Simulation summary

TlUTe2Br [P21/m, monoclinic] by r2SCAN+rVV10 => total magnetic moment per atom 0.40 μB/atom
C8H8HgN4S2 [Fdd2, orthorhombic] by r2SCAN+rVV10 => elastic constant C11 19.2 GPa, elastic constant C12 17.1 GPa, elastic constant C13 7.6 GPa, elastic constant C22 25.9 GPa, elastic constant C23 6.2 GPa, elastic constant C33 34.8 GPa
NiCu4 [P42/m, tetragonal] by MACE-MPA-0 (machine-learned potential) => elastic tensor component C44 88.79 GPa, Poisson's ratio (Voigt–Reuss–Hill average) 0.330, polycrystalline P-wave velocity 4.887 km/s, transverse sound velocity v_t of the polycrystalline aggregate 2.460 km/s, θ_D from the mean sound velocity 361.1 K
Zr3Ni4Ge2Si2 [Immm] by DFT-r2SCAN => mean interband ε″ (800–2500 nm) 32
wurtzite-stannite Cu2CdGeS4 [Pmn21] by revPBE => formation enthalpy -0.37 eV/atom
Sc2P [Pnma, orthorhombic] by DFT-r2SCAN => total magnetic moment per atom 0.12 μB/atom
LaAgAs2 [Fmm2] by DFT-r2SCAN => first-neighbor distance r(As–As) 2.50 Å, minimum silver–arsenic bond distance d_min 2.76 Å, minimum lanthanum–arsenic bond distance d_min 3.09 Å
CdSbP [P41212, tetragonal], (104) facet by DFT-r2SCAN => E_surf 0.49 J m⁻²